When LiLaV2O6 (space group Cmmm) is calculated with r2SCAN meta-GGA, the largest atomic moment is 0.70 μB, the magnetisation is 0.00 T, the size of the spin polarisation at Fermi level is 0.00 % and the lead of parallel spins over the best other order is -14 meV per magnetic atom. When rhombohedral Fe5Cr(PO4)6 (space group R3) is calculated with r2SCAN+U, the largest atomic moment is 4.11 μB, the magnetisation is 0.05 T and the lead of parallel spins over the best other order is -25 meV per magnetic atom. When tetragonal VNiPt2 (space group I4/mmm) is calculated with r2SCAN meta-GGA, the largest atomic moment is 1.05 μB, the magnetisation is 0.00 T, the size of the spin polarisation at Fermi level is 0.00 % and the lead of parallel spins over the best other order is -25 meV per magnetic atom. We ran r2SCAN meta-GGA on ZrTiMo (space group P4/nmm) (remark: the magnetic order is undecided) and found that its largest atomic moment is 0.28 μB, its magnetisation is 0.17 T, its size of the spin polarisation at Fermi level is 10 % and its lead of parallel spins over the best other order is 0.0 meV per magnetic atom. We ran r2SCAN meta-GGA on hexagonal UNiGa (space group P-62m) and found that its largest atomic moment is 1.95 μB, its magnetisation is 0.00 T, its size of the spin polarisation at Fermi level is 0.00 % and its lead of parallel spins over the best other order is -6 meV per magnetic atom. In experiments on it, the saturation moment per atom is 0.433 μB (single crystal, along c). We ran r2SCAN meta-GGA on orthorhombic YCo2Al (space group Pmma) (remark: the magnetic order is undecided) and found that its largest atomic moment is 1.89 μB, its magnetisation is 0.56 T, its size of the spin polarisation at Fermi level is 30 % and its lead of parallel spins over the best other order is 1 meV per magnetic atom. We ran r2SCAN+U on monoclinic Mn2Cr3O12 (space group P2_1/c) and found that its largest atomic moment is 3.23 μB, its magnetisation is 0.00 T and its lead of parallel spins over the best other order is -4 meV per magnetic atom. When rhombohedral Ba2MgCu2 (space group R-3m) is calculated with r2SCAN meta-GGA, the largest atomic moment is 0.06 μB and the size of the spin polarisation at Fermi level is 16 %. We ran r2SCAN meta-GGA on NiPd3Cu2 (space group P4/mmm) (remark: the magnetic order is undecided) and found that its largest atomic moment is 1.10 μB, its magnetisation is 0.22 T, its size of the spin polarisation at Fermi level is 64 % and its lead of parallel spins over the best other order is 3 meV per magnetic atom. We ran r2SCAN meta-GGA on triclinic Cu5MoO4 (space group P-1) and found that its largest atomic moment is 0.66 μB, its magnetisation is 0.00 T, its size of the spin polarisation at Fermi level is 0.00 % and its lead of parallel spins over the best other order is -14 meV per magnetic atom. When orthorhombic Mn2MoO6 (space group Pbcn) is calculated with r2SCAN meta-GGA, the largest atomic moment is 3.22 μB, the magnetisation is 1.00 T, the size of the spin polarisation at Fermi level is 100 % and the lead of parallel spins over the best other order is 15 meV per magnetic atom. When rhombohedral CePaC2 (space group R-3m) is calculated with HSE06 hybrid DFT (remark: the magnetic order is undecided), the largest atomic moment is 0.93 μB, the magnetisation is 0.17 T and the lead of parallel spins over the best other order is 1 meV per magnetic atom. When cubic Cs2NaEuF6 (space group Fm-3m) is calculated with r2SCAN+rVV10 (remark: the magnetic order is undecided), the largest atomic moment is 5.88 μB, the magnetisation is 0.38 T and the lead of parallel spins over the best other order is 0.0 meV per magnetic atom. When FeCoB (space group Fmmm) is calculated with GGA-PBEsol, the largest atomic moment is 1.74 μB, the magnetisation is 1.25 T, the size of the spin polarisation at Fermi level is 16 % and the lead of parallel spins over the best other order is 54 meV per magnetic atom. We ran r2SCAN+U on rhombohedral KMn4F12 (space group R-3) and found that its largest atomic moment is 4.13 μB, its magnetisation is 0.80 T and its lead of parallel spins over the best other order is 40 meV per magnetic atom. When TiNbFe2Ru2Sn2 (space group P-4m2) is calculated with r2SCAN meta-GGA, the largest atomic moment is 2.16 μB, the magnetisation is 0.00 T, the size of the spin polarisation at Fermi level is 0.00 % and the lead of parallel spins over the best other order is -160 meV per magnetic atom.